First-principles data

Within PET-OMAD-S (machine-learned potential), strontium molybdenum oxide (Sr2MoO5) [C2] (under 6 GPa) (remark: without LO-TO splitting) is found to have a maximum zone-center phonon frequency (no LO-TO splitting) of 804 cm-1.
Within r2SCAN+rVV10, C12H5Cl2F4Hg2NO2 [P2_1] is found to have a formation energy relative to the convex hull of 435 meV/atom, an E_coh per atom of 4.71 eV/atom, a crystal density of 3.41 g/cm3 and a formation energy E_f calculated with spin–orbit coupling (SOC) of -0.342 eV/atom.